Computed values

SrPd2O4 (I41/a) was studied in r2SCAN meta-GGA, where its energy above hull (E_hull) equals 48 meV per atom, its atomisation energy per atom equals 4.36 eV atom⁻¹, its density of states at the Fermi energy equals 0.34 per eV per atom, its unenhanced Sommerfeld coefficient γ equals 5.60 mJ/(mol K²) and its ρ_calc equals 6.52 g/cm3. Within r2SCAN meta-GGA, ScMg5Ag4 (P4/mmm) is found to have an energy above hull (E_hull) of 35 meV per atom, an atomisation energy per atom of 2.57 eV atom⁻¹, a density of states at the Fermi energy of 0.46 per eV per atom, an unenhanced Sommerfeld coefficient γ of 10.8 mJ/(mol K²) and a ρ_calc of 5.19 g/cm3. Within r2SCAN meta-GGA, Ba6MgIn3 (P21/m) is found to have an energy above hull (E_hull) of 68 meV per atom, an atomisation energy per atom of 2.46 eV atom⁻¹, a density of states at the Fermi energy of 0.75 per eV per atom, an unenhanced Sommerfeld coefficient γ of 17.6 mJ/(mol K²) and a ρ_calc of 4.69 g/cm3. Within r2SCAN meta-GGA, SrScPt2Cu (I-4m2) is found to have an energy above hull (E_hull) of 63 meV per atom, an atomisation energy per atom of 5.04 eV atom⁻¹, a density of states at the Fermi energy of 0.51 per eV per atom, an unenhanced Sommerfeld coefficient γ of 5.95 mJ/(mol K²), a ρ_calc of 9.46 g/cm3 and a formation enthalpy with spin-orbit coupling of -0.793 eV atom⁻¹. ScCo6Ga6 (Immm) was studied in r2SCAN meta-GGA, where its energy above hull (E_hull) equals 0.0 meV per atom, its atomisation energy per atom equals 4.10 eV atom⁻¹, its density of states at the Fermi energy equals 0.50 per eV per atom, its unenhanced Sommerfeld coefficient γ equals 15.2 mJ/(mol K²) and its ρ_calc equals 7.81 g/cm3. Sc3ZrPt12 (P4/mmm) was studied in r2SCAN meta-GGA, where its energy above hull (E_hull) equals 0.0 meV per atom, its atomisation energy per atom equals 6.50 eV atom⁻¹, its density of states at the Fermi energy equals 0.59 per eV per atom, its unenhanced Sommerfeld coefficient γ equals 22.2 mJ/(mol K²), its ρ_calc equals 16.79 g/cm3 and its formation enthalpy with spin-orbit coupling equals -1.094 eV atom⁻¹. Within r2SCAN meta-GGA, ScTa3C4 (Cmmm) is found to have an energy above hull (E_hull) of 0.0 meV per atom, an atomisation energy per atom of 8.10 eV atom⁻¹, a density of states at the Fermi energy of 0.26 per eV per atom, an unenhanced Sommerfeld coefficient γ of 4.88 mJ/(mol K²), a ρ_calc of 11.66 g/cm3 and a formation enthalpy with spin-orbit coupling of -0.802 eV atom⁻¹. Within r2SCAN meta-GGA, Na2HgPuO6 (Pnnm) is found to have an energy above hull (E_hull) of 113 meV per atom, an atomisation energy per atom of 3.99 eV atom⁻¹, a density of states at the Fermi energy of 0.17 per eV per atom, an unenhanced Sommerfeld coefficient γ of 4.0 mJ/(mol K²), a ρ_calc of 6.63 g/cm3 and a formation enthalpy with spin-orbit coupling of -1.761 eV atom⁻¹.